{"formula": "iron-zirconium-boron glass (66 at.% Fe, 18 at.% Zr and 16 at.% B)", "xc": "r²SCAN", "remark": "a learned potential made the glass", "vibrational contribution to the entropy at 300 K [k_B per atom]": 3.34, "zero-point energy (ZPE) [meV atom⁻¹]": 43.2}